Calculated properties

Sc6MnSb2 [P-62m] was studied in r2SCAN meta-GGA, where its bulk modulus equals 68 GPa.
the (011) CuMnO3F surface [Imma] (F termination above O) was studied in r2SCAN meta-GGA, where its work function equals 7.88 eV.
Within r2SCAN meta-GGA, the (110) PdCrTeO6 surface [P42nm] (2 O termination above O) is found to have a moment within spheres of topmost atoms (Pd) of 0.15 μB.
Within B3LYP, K2Mn(SO4)2·2H2O [P-1] is found to have a formation energy of -1.59 eV/atom. When K2Mn(SO4)2(H2O)2 (phase not stated) is measured, the formation enthalpy is -1.697 eV/atom (298 K).
Pr2OSe2 [P21/c] was studied in r2SCAN meta-GGA, where its elastic constant (C44) equals 39.2 GPa, its elastic constant (C55) equals 31.0 GPa, its elastic constant (C66) equals 44.7 GPa, its elastic constant (C15) equals -9.5 GPa, its elastic constant (C25) equals -3.5 GPa and its elastic constant (C35) equals -6.3 GPa.
TeBrCl [P21/c] was studied in r²SCAN+rVV10, where its density equals 4.42 g/cm³, its energy above competing phases equals 141 meV/atom and its cohesive energy equals 2.13 eV/atom.
Within r2SCAN meta-GGA, BaCuBiS3 [P21/m] (remark: doubtful) is found to have a hole mass (harmonic mean over directions) of 1.631 m_e.
PaC2 [I4/mmm] was studied in r²SCAN, Reuss's bound at 300 K, where its Reuss bulk modulus at 300 K by r2SCAN equals 175.5 GPa.
Within r2SCAN meta-GGA, YAgGa5 [P4/mmm] is found to have a colour CIELAB (L*) of 87, a colour CIELAB (a*) of -1, a colour CIELAB (b*) of 1 and a colour CIELAB (C*) of 1.
Within Boltzmann equation in r²SCAN+rVV10, with Hg's mass set to 112.4, HgCdSn2P4 [I-4] (temperature: 300, mass of: Hg, mass: 112.4) is found to have a share of the lattice thermal conductivity that is tunnelling between modes at 300 K by the Boltzmann equation in r2SCAN, with one element's mass changed of 1.06 %, a share of the heat-carrying phonons' scattering that is by four-phonon collisions at 300 K by the Boltzmann equation in r2SCAN, with one element's mass changed of 24.7 %, a free path beyond which half of the heat is carried at 300 K by the Boltzmann equation in r2SCAN, with one element's mass changed of 161.8 nm, a lattice thermal conductivity along a at 300 K by the Boltzmann equation in r2SCAN, with one element's mass changed of 6.79 W/(m K), a lattice thermal conductivity along b at 300 K by the Boltzmann equation in r2SCAN, with one element's mass changed of 6.79 W/(m K) and a lattice thermal conductivity along c at 300 K by the Boltzmann equation in r2SCAN, with one element's mass changed of 6.73 W/(m K).
Within r²SCAN+SOC, ZnPt3O6 [Cmmm] (remark: The undoped crystal's own electrons and holes change the coefficient by 10 μV/K or more up to 10¹⁹ per cm³ at 600 K and up to 10²⁰ at 900 K, and the second set's often at heavier doping and lower temperature too. Those values hang on the gap, and on giving electrons and holes the same relaxation time. r2SCAN usually makes a gap too narrow. HSE06 gives these bands a gap of 1.12 eV) is found to have a undoped conductivity over relaxation time (a, 300 K) of 0.00020 ×10¹⁸ per Ω m s, a undoped conductivity over relaxation time (a, 600 K) of 0.044 ×10¹⁸ per Ω m s, a undoped conductivity over relaxation time (a, 900 K) of 0.29 ×10¹⁸ per Ω m s, a undoped conductivity over relaxation time (b, 300 K) of 0.00023 ×10¹⁸ per Ω m s, a undoped conductivity over relaxation time (b, 600 K) of 0.050 ×10¹⁸ per Ω m s and a undoped conductivity over relaxation time (b, 900 K) of 0.33 ×10¹⁸ per Ω m s.
Within rev-vdW-DF2, Mn2Cl2BrI [R3m] is found to have a mean electron effective mass of 2.09 m_e.
TeP2O6F2 [P-3] (ε_biax = -1% in the (0001) plane) was studied in HSE06+D3, where its volume equals 14.4 Å³/atom.
Within r2SCAN meta-GGA, Nb3PdCu [I4mm] is found to have an interband ε2 (0.5 eV) of 72, an interband ε2 (0.75 eV) of 57, an interband ε2 (1 eV) of 40, an interband ε2 (1.25 eV) of 32, an interband ε2 (1.5 eV) of 29 and an interband ε2 (2 eV) of 29.
Within r²SCAN+SOC, holes in Sr3CaO4 [Pm-3m] is found to have a Seebeck coefficient at 900 K (doping 1e+18 per cm³) of 903 μV/K, a Seebeck coefficient at 900 K (doping 1e+19 per cm³) of 705 μV/K, a Seebeck coefficient at 900 K (doping 1e+20 per cm³) of 507 μV/K and a Seebeck coefficient at 900 K (doping 1e+21 per cm³) of 313 μV/K.
Cr4RuIr3 [I4/mmm] was studied in r2SCAN meta-GGA, where its states at Fermi level with spin-orbit coupling equals 1.25 per eV per atom and its cohesive energy with spin-orbit coupling equals 5.04 eV/atom.
ordered Zr0.75Ti0.25O2 [P-43m] (P = 7.5 GPa) was studied in r²SCAN+rVV10 (remark: doubtful), where its mean electron effective mass equals 1.98 m_e.
Within r²SCAN+rVV10, PtPb3Bi [P42/mnm] (remark: metallic, and in good metals electrons carry most of the heat) is found to have a bulk over shear modulus of 3.01, a longitudinal sound speed of 2.55 km/s, a transverse sound speed of 1.22 km/s, a mean sound speed of 1.38 km/s, a Debye temperature of 136 K and a minimum lattice thermal conductivity of 0.31 W/(m K).
Within r²SCAN+rVV10, C14H14Cl2N2O4 [P21] is found to have a mean Bader charge (C) of 0.43 e, a mean Bader charge (H) of 0.15 e, a mean Bader charge (O) of -1.22 e, a mean Bader charge (N) of -1.32 e and a mean Bader charge (Cl) of -0.26 e.
ErAuCu4 [F-43m] (ε_biax = -2.4% in the (001) plane) was studied in GGA-PBEsol, where its net magnetic moment equals 0.42 μB/atom.
Ca6Pd5 [Immm] was studied in r2SCAN meta-GGA, where its absorption of a small sphere in water (400 to 700 nm) equals 41 μm²/μm³ and its absorption of a small sphere in water (700 to 1350 nm) equals 4.6 μm²/μm³.
TiCl2 [Fmm2] (+1% biaxial strain in the (010) plane) was studied in r²SCAN+rVV10 (remark: doubtful), where its mean electron effective mass equals 1.24 m_e.
NbNi2TeSe2 [P21/m] was studied in r²SCAN+rVV10, where its reflectance (450 nm) equals 44 %, its reflectance (550 nm) equals 42 %, its reflectance (633 nm) equals 41 % and its reflectance (650 nm) equals 40 %.
Within GW (G0W0@PBE), Cs3Cl2Br [P-6m2] is found to have a computed smallest direct gap of 6.899 eV.